First-principles data

DFT-PBE run on L10 IrV (P4/mmm, no. 123) finished: E_f = -0.50 eV/atom
DFT-r2SCAN run on (3-1-21)-oriented Pt2Er3 surface (R-3, no. 148) finished: workfunction = 3.38 eV